Within r2SCAN+U+rVV10, (NH<sub>4</sub>)<sub>2</sub>MnF<sub>6</sub> (P6<sub>3</sub>mc, no. 186) is found to have an occupation n_2p per N atom of 4.2, a N 2p-band center vs. VBM (occupied states) of -5.43 eV, an occupation n_1s per H atom of 0.4, a H 1s-band center vs. VBM (occupied states) of -5.49 eV, an occupation n_3d per Mn atom of 4.6 and a Mn 3d-band center vs. VBM (occupied states) of -3.01 eV.
FeIrZn (Cmcm, no. 63) was studied in DFT-r2SCAN, where its occupation n_3d per Fe atom equals 6.6, its band center ε_3d − E<sub>F</sub> of occupied Fe states equals -3.52 eV, its occupation n_5d per Ir atom equals 8.3, its band center ε_5d − E<sub>F</sub> of occupied Ir states equals -3.20 eV, its occupation n_3d per Zn atom equals 10 and its band center ε_3d − E<sub>F</sub> of occupied Zn states equals -7.58 eV.
Ni<sub>4</sub>IrCu (C2/m, no. 12) was studied in DFT-r2SCAN, where its occupation n_3d per Ni atom equals 8.8, its band center ε_3d − E<sub>F</sub> of occupied Ni states equals -2.10 eV, its occupation n_5d per Ir atom equals 8.1, its band center ε_5d − E<sub>F</sub> of occupied Ir states equals -3.56 eV, its occupation n_3d per Cu atom equals 9.7 and its band center ε_3d − E<sub>F</sub> of occupied Cu states equals -3.09 eV.
Within r2SCAN+U, LiLa<sub>4</sub>NiO<sub>8</sub> (Cmmm, no. 65) is found to have an occupation n_5d per La atom of 1.2, a La 5d-band center vs. VBM (occupied states) of -2.35 eV, an occupation n_4f per La atom of 0.2, a La 4f-band center vs. VBM (occupied states) of -1.52 eV, an occupation n_3d per Ni atom of 8.0 and a Ni 3d-band center vs. VBM (occupied states) of -3.29 eV.
Within r2SCAN+rVV10, C<sub>12</sub>H<sub>20</sub>AuF<sub>6</sub>N<sub>4</sub>Sb (P-1, no. 2) is found to have an occupation n_2p per N atom of 3.2, a N 2p-band center vs. VBM (occupied states) of -5.39 eV, an occupation n_1s per H atom of 0.7, a H 1s-band center vs. VBM (occupied states) of -5.19 eV, an occupation n_5d per Au atom of 9.5 and an Au 5d-band center vs. VBM (occupied states) of -1.85 eV.
Y<sub>2</sub>MgInN (P4/mmm, no. 123) was studied in DFT-r2SCAN, where its occupation n_4d per Y atom equals 1.9, its band center ε_4d − E<sub>F</sub> of occupied Y states equals -2.49 eV, its occupation n_5s per In atom equals 1.2, its band center ε_5s − E<sub>F</sub> of occupied In states equals -5.84 eV, its occupation n_5p per In atom equals 2.9 and its band center ε_5p − E<sub>F</sub> of occupied In states equals -1.64 eV.
Within DFT-r2SCAN, Ti<sub>3</sub>MnPt<sub>12</sub> (P4/mmm, no. 123) is found to have an occupation n_3d per Ti atom of 2.7, a band center ε_3d − E<sub>F</sub> of occupied Ti states of -3.17 eV, an occupation n_3d per Mn atom of 5.4, a band center ε_3d − E<sub>F</sub> of occupied Mn states of -2.87 eV, an occupation n_5d per Pt atom of 8.9 and a band center ε_5d − E<sub>F</sub> of occupied Pt states of -3.79 eV.
Within DFT-r2SCAN, Ti<sub>2</sub>PSe (R3m, no. 160) is found to have an occupation n_3d per Ti atom of 3.0, a band center ε_3d − E<sub>F</sub> of occupied Ti states of -2.77 eV, an occupation n_3p per P atom of 3.8, a band center ε_3p − E<sub>F</sub> of occupied P states of -4.48 eV, an occupation n_4p per Se atom of 4.6 and a band center ε_4p − E<sub>F</sub> of occupied Se states of -4.90 eV.